Within r²SCAN with HSE06 band edges, a barium monovacancy in Ba2LaTaO6 [No. 14] (under the most favorable growth conditions for the defect) (remark: further charges may be stable) is found to have a defect formation energy of the +2 charge state for EF at the valence band edge of 1.96 eV, a defect formation energy of the 0 charge state for EF at the valence band edge of 3.54 eV, a defect formation energy of the -1 charge state for EF at the valence band edge of 4.32 eV and a defect formation energy of the -2 charge state for EF at the valence band edge of 5.43 eV.

Within r2SCAN, Sc4CuAgAu2 [No. 166] is found to have a bulk modulus of 105 GPa.

Within r2SCAN, a silicon substitutional on gallium (4-fold site) in La2Au4AgGa3 [No. 21] (substitution level 1/9) is found to have an energy of substitution of 0.13 eV.

MgV3O8 [No. 1] was studied in r2SCAN, where its bulk modulus equals 144 GPa.

K2N2SO5 [Pnma] was studied in r2SCAN, where its B/G ratio equals 1.84, its compressional wave velocity equals 4.58 km/s, its speed of sound (transverse waves) equals 2.57 km/s, its average acoustic velocity equals 2.86 km/s, its Debye temperature θD equals 353 K and its κL,min equals 0.93 W/m-K.

NaRbKSb [F-43m] was studied in HLE17 (remark: doubtful), where its direction-averaged hole mass mh (harmonic mean) equals 2.688 m_e.

Within r²SCAN shifted to the HSE06 gap, BaLa2F8 [No. 12] is found to have a direct absorption onset at α = 1 μm⁻¹ of 8.65 eV, a computed absorption onset energy minus bandgap of 0.30 eV, a direct absorption onset at α = 10 μm⁻¹ of 9.02 eV, a linear absorption coefficient (direct transitions, 589 nm) of 0.00 per μm and an ideal solar conversion efficiency of a 0.5 micron thick PV cell without phonon-assisted absorption of 0.0 %.

Within N12, CaTiBr5 [No. 15] is found to have a largest single-site spin moment (m_max) of 0.871 μ_B.

BaSe2F10 [No. 15] was studied in r²SCAN+rVV10, where its average Bader volume of Ba equals 22.7 Å^3, its average Bader volume of Se equals 11.7 Å^3 and its average Bader volume of F equals 13.5 Å^3.

Hf3Ge2 [P4/mbm] was studied in r2SCAN, where its ωp (E ∥ a) equals 3.3 eV and its plasma energy along the c axis equals 3.7 eV.

Conduction-band electrons in CdInAsS [No. 160] was studied in r²SCAN+SOC (remark: The undoped crystal's own electrons and holes change the coefficient by 10 μV/K or more up to 10¹⁸ per cm³ at 900 K, and the second set's often at heavier doping and lower temperature too. Those values hang on the gap, and on giving electrons and holes the same relaxation time. r2SCAN usually makes a gap too narrow. HSE06 gives these bands a gap of 0.80 eV), where its maximum PF/τ at 300 K equals 0.97 ×10¹⁰ W/(m K² s), its maximum PF/τ at 600 K equals 2.7 ×10¹⁰ W/(m K² s) and its maximum PF/τ at 900 K equals 5.0 ×10¹⁰ W/(m K² s).

Within mBJ, brownmillerite-type Sr2In2O5 is found to have a computed band gap of 2.75 eV.